First-principles data

Hf1 Si1 Zn2 (space group #123)
functional: r2SCAN meta-GGA
CIELAB lightness: 78
a*: 1
b*: -4
metric chroma C*ab: 4

Er1 Ga2 Ni1 (space group #63)
functional: r2SCAN meta-GGA
CIELAB lightness: 78
a*: 4
b*: 7
metric chroma C*ab: 8

B4 Ta3 Zr1 (space group #25)
functional: r2SCAN meta-GGA
CIELAB lightness: 75
a*: 3
b*: 5
metric chroma C*ab: 5

Au1 Fe2 V2 (space group #127)
functional: r2SCAN meta-GGA
CIELAB lightness: 80
a*: -1
b*: 1
metric chroma C*ab: 1